First-principles data

Task: estimate the r2SCAN result for V3Mo (Fm-3m, #225).
Answer: v_L (polycrystal) 5.851 km s⁻¹, speed of sound (shear waves, polycrystal) 2.056 km s⁻¹ and Θ_D (elastic) 289.7 K

Task: estimate the r2SCAN result for NaLiZnSeS (Cm, #8).
Answer: v_L (polycrystal) 4.553 km s⁻¹, speed of sound (shear waves, polycrystal) 2.635 km s⁻¹ and Θ_D (elastic) 323.5 K

Task: estimate the r2SCAN result for HfRu2Ge (Fm-3m).
Answer: v_L (polycrystal) 5.553 km s⁻¹, speed of sound (shear waves, polycrystal) 3.009 km s⁻¹ and Θ_D (elastic) 405.6 K

Q: What does PBEsol give for Sr2AlGa3S4Se4 (Pm, #6)?
A: The v_L (polycrystal) is 4.010 km s⁻¹, the speed of sound (shear waves, polycrystal) is 2.328 km s⁻¹ and the Θ_D (elastic) is 264.6 K.

Q: What does PBEsol give for Na2CdGeSe3S (Cm)?
A: The v_L (polycrystal) is 3.156 km s⁻¹, the speed of sound (shear waves, polycrystal) is 1.641 km s⁻¹ and the Θ_D (elastic) is 192.5 K.

Q: What does PBEsol give for ordered Mo1.5W1.5Si (R32, #155)?
A: The v_L (polycrystal) is 6.088 km s⁻¹, the speed of sound (shear waves, polycrystal) is 3.357 km s⁻¹ and the Θ_D (elastic) is 456.4 K.

Task: estimate the SevenNet-0 (machine-learned potential) result for Ti6Ga2O (Fm-3m, #225).
Answer: v_L (polycrystal) 5.793 km s⁻¹, speed of sound (shear waves, polycrystal) 2.405 km s⁻¹ and Θ_D (elastic) 328.1 K

Task: estimate the GFN1-xTB (tight binding) result for ordered Zr0.25Ti0.75S2 (P1, #1).
Answer: v_L (polycrystal) 4.923 km s⁻¹, speed of sound (shear waves, polycrystal) 2.786 km s⁻¹ and Θ_D (elastic) 352.1 K

Q: What does MACE-MPA-0 (machine-learned potential) give for BaSrAuAs (F-43m)?
A: The v_L (polycrystal) is 2.874 km s⁻¹, the speed of sound (shear waves, polycrystal) is 1.605 km s⁻¹ and the Θ_D (elastic) is 170.0 K.

Q: What does PBEsol give for CoNi2 (I4/mmm, #139)?
A: The v_L (polycrystal) is 6.505 km s⁻¹, the speed of sound (shear waves, polycrystal) is 3.594 km s⁻¹ and the Θ_D (elastic) is 546.4 K.

Task: estimate the MACE-MPA-0 (machine-learned potential) result for K2BiIO6 (Fm-3m, #225).
Answer: v_L (polycrystal) 5.513 km s⁻¹, speed of sound (shear waves, polycrystal) 3.066 km s⁻¹ and Θ_D (elastic) 408.7 K

Q: What does MACE-MPA-0 (machine-learned potential) give for KYbBr3 (Pm-3m, #221)?
A: The v_L (polycrystal) is 2.986 km s⁻¹, the speed of sound (shear waves, polycrystal) is 1.668 km s⁻¹ and the Θ_D (elastic) is 165.9 K.

Task: estimate the PET-OMat-S (machine-learned potential) result for HfSb (P2_13, #198).
Answer: v_L (polycrystal) 3.852 km s⁻¹, speed of sound (shear waves, polycrystal) 1.984 km s⁻¹ and Θ_D (elastic) 234.9 K